Simulation summary

Calculations on Ra3Cr2H12 in P-3m1 with r2SCAN yield a me* of 1.60 m0. Calculations on holes in Sn3F8 in P21/c with r2SCAN with spin–orbit coupling yield a thermopower at 600 K for a doping level of 1e+18 cm⁻³ of 760 μV K⁻¹, a thermopower at 600 K for a doping level of 1e+19 cm⁻³ of 562 μV K⁻¹, a thermopower at 600 K for a doping level of 1e+20 cm⁻³ of 364 μV K⁻¹ and a thermopower at 600 K for a doping level of 1e+21 cm⁻³ of 170 μV K⁻¹. Calculations on HfSeH2 in Pmn21 (+2% uniaxial strain parallel to [100]) with PBEsol yield a lowest zone-center optical phonon frequency (negative if imaginary) of 89.90 cm^-1. With r2SCAN, we obtain for CaNiCu11 in C2/m an elastic stiffness C44 of 80.5 GPa, an elastic stiffness C55 of 45.5 GPa, an elastic stiffness C66 of 38.2 GPa, an elastic stiffness C15 of -3.5 GPa, an elastic stiffness C25 of -2.0 GPa and an elastic stiffness C35 of -0.8 GPa. Calculations on BaTiF6 in Fm-3m with PET-MAD-S 1.6 (machine-learned potential) (remark: without LO-TO splitting) yield a top zone-centre optical mode of 637 cm^-1. Calculations on an Al-on-Ti substitution (Al_Ti) in Ba4Ti3O10 in Fmm2 (8c site (0, 0.14, 0.49), most favorable growth conditions for this defect) with r2SCAN with HSE06 band edges yield a formation energy E_f of the defect with charge +1 for a Fermi level at the top of the valence band of 1.07 eV and a formation energy E_f of the defect with charge -1 for a Fermi level at the top of the valence band of 2.23 eV. With r2SCAN, we obtain for Cs3TlTe2O8 in P-3m1 a mean atomic volume of 22.8 Å³/atom. With LDA, we obtain for CdZnAlIn3O8 in R3m (remark: doubtful: the cell and its end members may not have kept one structure) an enthalpy of mixing ΔH_mix from the R3m end members CdZnIn4O8 and CdZnAl4O8 of 78.06 meV per atom. With PBEsol, we obtain for Cd3Hg2ZnTe6 in P3m1 a bulk modulus K of 43 GPa. Calculations on Sr3SnTe4 in P4/mmm with r2SCAN+rVV10 yield a bulk modulus K of 38 GPa. Calculations on holes in Be2Ge2As3P in C2 with HSE06 with spin–orbit coupling yield a thermopower at 300 K for a doping level of 1e+18 cm⁻³ of 391 μV K⁻¹, a thermopower at 300 K for a doping level of 1e+19 cm⁻³ of 217 μV K⁻¹, a thermopower at 300 K for a doping level of 1e+20 cm⁻³ of 99 μV K⁻¹ and a thermopower at 300 K for a doping level of 1e+21 cm⁻³ of 35 μV K⁻¹. Calculations on C28H20Cl2F10P2Pt in P-1 with r2SCAN+rVV10 yield a nearest-neighbour C–H distance of 1.08 angstrom, a nearest-neighbour C–F distance of 1.33 angstrom, a shortest C–C bond length of 1.39 angstrom, a nearest-neighbour C–P distance of 1.80 angstrom, a nearest-neighbour Pt–P distance of 2.30 angstrom and a nearest-neighbour Pt–Cl distance of 2.32 angstrom. Calculations on CaAg3In3 in Pmmn with r2SCAN yield a nearest-neighbour Ag–In distance of 2.74 angstrom and a nearest-neighbour Ca–Ag distance of 3.41 angstrom. With r2SCAN, we obtain for Li15Al16O32 in R-3m a bulk modulus K of 150 GPa. Calculations on Ta2Co2AlAs in Ama2 with PBEsol yield a mean atomic volume of 15.2 Å³/atom. With r2SCAN, we obtain for Ba3InAlGe2 in Imm2 a bulk resistivity times mean free path along the axis where the product is largest of 456 ×10⁻¹⁶ Ω m². With r2SCAN+rVV10 with HSE06 band edges, we obtain for F-43m BN(110) on I41/a SrMoO4(112) a valence band offset of BN with respect to SrMoO4 of 1.85 eV and a conduction band offset of BN with respect to SrMoO4 of 2.46 eV. With r2SCAN with HSE06 band edges, we obtain for W vacancy in Sr3WN4 in Pmn21 a (+3/+2) CTL below the CBM of 2.52 eV, a (+2/+1) CTL above the VBM of 1.19 eV, a (+2/+1) CTL below the CBM of 1.94 eV, a (+1/0) CTL above the VBM of 1.70 eV and a (+1/0) CTL below the CBM of 1.43 eV. With rSCAN, we obtain for Pb2HgSe2Te in P-3m1 (remark: doubtful: the gap is so narrow that the bands may be inverted) a me* of 0.18 m0. With HSE06+BSE, we obtain for BaAs2B2O7 in R32 a lowest direct exciton binding energy of 0.950 eV, an excitation energy of the lowest-lying bright excitonic state of 4.453 eV and a refractive index at 589 nm including excitonic effects of 1.954. With r2SCAN with HSE06 band edges, we obtain for a Cl-on-O substitution (Cl_O) in LaY3O6 in C2 (4c site (0.16, 0.41, 0.02), most favorable growth conditions for this defect) (remark: further charges may be stable) a formation energy with the Fermi level at midgap of 0.47 eV. Calculations on TaNb3Te8 in P2/m with r2SCAN yield a minimum principal-axis plasma energy ħω_p,min of 1.51 eV, a plasma frequency anisotropy ωp,mid/ωp,max along the principal axes of 0.67 and a −ε′/ε″ (633 nm) of 0.00. With HSE06, we obtain for AgSbS2 in Pnma (-0.5% equibiaxial strain in (010)) a me* of 0.37 m0. With r2SCAN+rVV10, we obtain for TlOsOBr4 in C2/m a nearest-neighbour Os–O distance of 1.85 angstrom, a nearest-neighbour Os–Br distance of 2.50 angstrom and a nearest-neighbour Tl–Br distance of 3.20 angstrom.